First-principles data

r2SCAN+rVV10 predicts that P21/m HfTe3(10-1) on R-3m SrCN2(01-12) has a shortest distance across of 2.50 Å and an interface dipole of 1.16 eV.
r2SCAN+rVV10 and r2SCAN gives Sn3GeS4 (Pm) an elastic constant (C46) of 1.8 GPa.
HSE06 hybrid DFT predicts that the (001) surface plane of Ru2Ge3 (P-4c2) (terminated by half a layer of Ru, with 2 Ge beneath, from the bulk band edges) has a surface ionization energy of 3.90 eV.
r2SCAN meta-GGA predicts that Ti5InGa4 (P4/mmm) has a formation energy of -0.47 eV per atom.
r2SCAN+U predicts that a random alloy of Sr2V0.125Sn0.875O4 (I4/mmm) has a mixing energy of -0.3 meV/atom, an interaction parameter of -0.018 eV per shared site, a net spin moment of 0.00 μB/atom, a density of 5.65 g/cm³ and a volume above Vegard's law of 0.2 %.
HSE06 with spin–orbit coupling gives free holes in Ba3Ga2O6 (I4/mmm) a Seebeck coefficient at 300 K (doping 1e+18 per cm³) of 597 μV/K, a Seebeck coefficient at 300 K (doping 1e+19 per cm³) of 400 μV/K, a Seebeck coefficient at 300 K (doping 1e+20 per cm³) of 214 μV/K and a Seebeck coefficient at 300 K (doping 1e+21 per cm³) of 89 μV/K.
r2SCAN+rVV10 predicts that C8H11N4NaO8 (P-1) has a bulk over shear modulus of 2.77, a longitudinal sound speed of 4.46 km/s, a transverse sound speed of 2.20 km/s, a mean sound speed of 2.47 km/s, a Debye temperature of 354 K and a minimum lattice thermal conductivity of 1.1 W/(m K).
r2SCAN with spin–orbit coupling predicts that Ti2Ni3Rh3 (Pmmm) has a spin magnetisation of 0.21 T.
r2SCAN meta-GGA gives the (001) surface of PrIrP (I41md) (ending in half a plane of Pr over P) a work function of 1.93 eV.
r2SCAN+rVV10 with HSE06 band edges gives dysprosium substituting for indium in In$_2$Se$_3$ (Imm2) a unpaired electrons outside 4f shells (charge +1) of 1 and a unpaired electrons outside 4f shells (charge 0) of 0.00.
r2SCAN+rVV10 with HSE06 band edges gives a BaMg2Bi2(10-11)/SrMg2Sb2(10-11) heterostructure a conduction offset (film less substrate) of 0.03 eV.
HSE06 hybrid DFT gives the Be–vacancy complex (Be(Ga)–V(Ga)) in zinc-blende gallium(III) arsenide (remark: Be_Ga–v_Ga can rearrange into a lower defect; another spin is within 0.1 eV) a net spin moment (charge -1) of 3 μB.